Calculated properties

double perovskite Ca3TeO6 was studied in a fit to the RPA's screening (on r2SCAN's bands), where its range-separation parameter μ equals 1.44 Å⁻¹.